First-principles data

Calculations on Cd5Fe18O32 [R3m] with r²SCAN+U yield a magnetic moment of 1.09 μB/atom.